When Mg₂Cd₃S₂Te₃ (Imm2) is calculated with r²SCAN, the unit cell volume is 602.7 Å³ and the number of formula units Z is 2.